DFT results

DFT-PBEsol predicts that Zr2TiSn in P4/mmm, No. 123 has a unit cell volume of 80.25 Å³ and a number of atoms in the cell of 4. DFT-PBEsol gives Cu2PdZn3 in P4/mmm, No. 123 a cell volume of 76.78 Å³ and a number of atoms in the cell of 6. r2SCAN+D3(BJ)-ATM predicts that anti-La2O3-type Mg3N2 has a unit cell volume (Z = 1) of 56.49 Å³ and a volume per atom of 11.30 Å³. DFT-PBEsol gives HfTaZr2Fe8 in P3m1, No. 156 a cell volume V (Z = 1) of 160.3 Å³. DFT-PBE predicts that Pb3SnTi2O9 in P4/mmm, No. 123 has a unit cell volume (15 atoms) of 195.4 Å³. DFT-PBEsol predicts that RbZn4As3 in P4/mmm, No. 123 has a unit-cell volume (8 atoms) of 174.1 Å³. DFT-r2SCAN predicts that Mo3Mn3C in Fd-3m, No. 227 has a volume of the conventional unit cell (Z = 16) of 1449 Å³. DFT (LDA) gives Cs4OCl2 in I4/mmm, No. 139 a volume of the unit cell of 501.4 Å³ and a number of formula units Z of 2. DFT-HSE06 predicts that VWMo2Si8 in P4/mmm, No. 123 has a unit cell volume (12 atoms) of 156.9 Å³. DFT-r2SCAN predicts that KAcPtO3 in C2/m, No. 12 has a unit cell volume (24 atoms) of 409.0 Å³. DFT (LDA) gives Pb2SSe in C2/m, No. 12 a volume of the unit cell of 412.1 Å³, a number of formula units Z of 4 and a volume per atom of 25.76 Å³. DFT-r2SCAN predicts that Y5ThN6 in C2/m, No. 12 has a unit cell volume (24 atoms) of 363.6 Å³. DFT-r2SCAN gives α-Bi2O3 in P21/c a unit-cell volume of 334.0 Å³, a number of formula units Z of 4 and a volume per atom of 16.70 Å³. DFT-r2SCAN gives Sc5As4Se in R3m a unit-cell volume (hexagonal axes, 30 atoms) of 621.3 Å³. DFT-r2SCAN predicts that BaPr2CoS5 in I4/mcm, No. 140 has a unit cell volume (Z = 4) of 852.8 Å³ and a volume per atom of 23.69 Å³. DFT-r2SCAN predicts that BiAlO3 in Pmc21 has a unit cell volume (Z = 2) of 117.0 Å³.